Formula, Space group, Theory, Largest spin moment within a sphere without 4f moments [μB], Mean spin splitting in the top 1 eV of filled states [eV], Mean spin splitting in the bottom 1 eV of empty states [eV], Largest spin polarisation of a current [%], Best other order less best altermagnet [meV per magnetic atom]
TmCoSi, Pnma, DFT (r2SCAN), 0.91, 0.043, 0.058, 17, 3.8